Computed values

* Ba2MoN2 in Pmmn, orthorhombic: r²SCAN volumetric mass density 6.07 g/cm³, energy above the convex hull of competing phases 194 meV/atom, cohesive energy (E_coh) 4.53 eV/atom, electronic DOS g(E_F) 0.17 per eV per atom
* amorphous Co0.89P0.06B0.05: r²SCAN (remark: a learned potential made the glass) gravimetric density 8.529 g/cm³, mean coordination number 12.2, average bond length 2.467 Å, energy of formation ΔE_f 0.049 eV/atom
* Ti4RuGe in I422, tetragonal: r²SCAN volumetric mass density 6.25 g/cm³, energy above the convex hull of competing phases 201 meV/atom, cohesive energy (E_coh) 5.24 eV/atom, electronic DOS g(E_F) 0.83 per eV per atom
* Ti2Ta2In in I4/mmm, tetragonal: GGA-PBEsol volumetric mass density 10.71 g/cm³, energy above the convex hull of competing phases -7 meV/atom, electronic DOS g(E_F) 0.95 per eV per atom
* ordered Zr0.5Ti0.5O2 in P2/c, monoclinic: r²SCAN volumetric mass density 5.30 g/cm³, energy above the convex hull of competing phases 5 meV/atom, cohesive energy (E_coh) 7.15 eV/atom [experimental value: Zr0.5Ti0.5O2 (orthorhombic, Pbcn): density 5.15 g/cm³ (theoretical density from unit cell)]
* AgI in F-43m: r²SCAN volumetric mass density 5.48 g/cm³, energy above the convex hull of competing phases -81 meV/atom, cohesive energy (E_coh) 2.37 eV/atom [experimental value: density 5.69 g/cm³ (miersite, cubic, 298 K, X-ray cell volume); AgI (phase not stated): cohesive energy 109 kcal/mol]
* CaAlPO in Pmc21, orthorhombic: r²SCAN (remark: elastically unstable) volumetric mass density 2.49 g/cm³
* Ir3Fe3Pd in Cmcm, orthorhombic: r²SCAN volumetric mass density 14.81 g/cm³, nearest-neighbor distance averaged over all atoms 2.573 Å, lattice parameter a 3.866 Å, unit-cell edge length b 25.43 Å, c-axis length 3.879 Å, mean bond length between the Pd site and its 12 nearest neighbours 2.699 Å
* Ac4IrCSeI in P3m1, trigonal: r²SCAN volumetric mass density 8.62 g/cm³, energy above the convex hull of competing phases 89 meV/atom, cohesive energy (E_coh) 5.21 eV/atom, electronic DOS g(E_F) 0.30 per eV per atom
* HfFeNi4 in F-43m, cubic: r²SCAN volumetric mass density 10.48 g/cm³, energy above the convex hull of competing phases 86 meV/atom, cohesive energy (E_coh) 5.22 eV/atom, electronic DOS g(E_F) 0.42 per eV per atom
* ordered In0.75Ga0.25N in P-43m, cubic: r²SCAN volumetric mass density 6.730 g/cm³, nearest-neighbor distance averaged over all atoms 2.048 Å, lattice parameter a 4.877 Å, Ga–neighbour distance averaged over the 4 closest atoms 1.980 Å, In–neighbour distance averaged over the 4 closest atoms 2.159 Å
* Zn2GaSbN4 in I-4: r2SCAN+rVV10 volumetric mass density 6.36 g/cm³, energy above the convex hull of competing phases 4 meV/atom, cohesive energy (E_coh) 3.76 eV/atom
* amorphous Ta0.63Hf0.37O2.31: r2SCAN+rVV10 (remark: a learned potential made the glass) gravimetric density 8.126 g/cm³, Young modulus 103.938 GPa, average cation coordination number 5.893, average bond length 2.019 Å, energy of formation ΔE_f -3.250 eV/atom
* Ca2Fe3RhAs4 in P42/mcm, tetragonal: GGA-PBEsol volumetric mass density 6.67 g/cm³, energy above the convex hull of competing phases -16 meV/atom, electronic DOS g(E_F) 0.46 per eV per atom
* TiGaSn in I4/mmm, tetragonal: r²SCAN volumetric mass density 6.82 g/cm³, energy above the convex hull of competing phases 141 meV/atom, cohesive energy (E_coh) 3.83 eV/atom, electronic DOS g(E_F) 0.38 per eV per atom
* amorphous Se-As-Sb (20 at.% As and 20 at.% Sb, balance Se): a learned potential specific mass 4.732 g/cm³, atom density 32.86 atoms/nm³, mean coordination number 2.497
* amorphous Te0.66Ge0.18Ga0.16: r2SCAN+rVV10 (remark: a learned potential made the glass) gravimetric density 5.389 g/cm³, Young modulus 23.508 GPa, mean coordination number 2.900, average bond length 2.687 Å, energy of formation ΔE_f -0.080 eV/atom
* La4O in Pm-3m, cubic: r²SCAN volumetric mass density 6.74 g/cm³, cohesive energy (E_coh) 4.91 eV/atom
* Sb2Se2S in R-3m: r2SCAN+rVV10 volumetric mass density 5.50 g/cm³, energy above the convex hull of competing phases 24 meV/atom, cohesive energy (E_coh) 3.09 eV/atom
* HfTi2N2 in Immm: r²SCAN volumetric mass density 8.16 g/cm³, energy above the convex hull of competing phases -17 meV/atom, cohesive energy (E_coh) 6.74 eV/atom, electronic DOS g(E_F) 0.40 per eV per atom
* amorphous lanthanum silicon titanium oxynitride (Si/(La+Si+Ti) = 0.37, Ti/(La+Si+Ti) = 0.05, N/(N+O) = 0.17): a learned potential specific mass 5.078 g/cm³, atom density 66.745 atoms/nm³, average cation coordination number 5.891
* CaFeIn in Pnma, orthorhombic: r²SCAN volumetric mass density 4.99 g/cm³, energy above the convex hull of competing phases 362 meV/atom, cohesive energy (E_coh) 3.08 eV/atom, electronic DOS g(E_F) 0.46 per eV per atom
* Pr2Ni in C2/m: r²SCAN volumetric mass density 6.80 g/cm³, energy above the convex hull of competing phases 14 meV/atom, electronic DOS g(E_F) 1.11 per eV per atom
* ZrHfMoN3 in I4mm, tetragonal: r²SCAN volumetric mass density 9.960 g/cm³, nearest-neighbor distance averaged over all atoms 2.181 Å, lattice parameter a 3.159 Å, c-axis length 13.62 Å, mean bond length between the Hf site and its 6 nearest neighbours 2.213 Å